Simulation summary

V₃Ti₂C₄ in C2/m, #12 by r²SCAN with the coupling to phonons => electronic heat capacity coefficient γ_el (r2SCAN functional) 13.22 mJ/(mol K²)
Hf₅Sc₂N₇ in I4/mmm, #139 by r²SCAN with the coupling to phonons => electronic heat capacity coefficient γ_el (r2SCAN functional) 14.01 mJ/(mol K²)